DFT results

Calculations on MgSbF5 (P21/c) with HSE06 yield a computed min. direct gap of 5.59 eV, a density of 4.05 g/cm^3 and a ΔE vs. competing phases of 46 meV atom⁻¹. Calculations on Cs3CeY2S6 (C2/m) with r²SCAN+rVV10 yield a computed min. direct gap of 0.58 eV. With HSE06, we obtain for Ce₂O₆Th (Immm) a computed min. direct gap of 3.55 eV. With HSE06, we obtain for C₅H₁₃N₃O₅ (P2₁) a computed min. direct gap of 5.54 eV and a computed energy gap including spin-orbit interaction of 5.54 eV. With HSE06, we obtain for C10H16N8O3 (I41) a computed min. direct gap of 4.22 eV and a computed energy gap including spin-orbit interaction of 4.16 eV. With r²SCAN+U, we obtain for CoF₅Sr (P2₁/c) a computed min. direct gap of 2.49 eV. With HSE06, we obtain for Na2HgCl4 (Cmmm) a computed min. direct gap of 3.75 eV, a computed energy gap including spin-orbit interaction of 3.71 eV and a computed lowest direct bandgap including spin-orbit interaction of 3.71 eV. With HSE06, we obtain for Mo₃NaSe₃ (P6₃/m) a computed min. direct gap of 0.42 eV and a computed energy gap including spin-orbit interaction of 0.35 eV.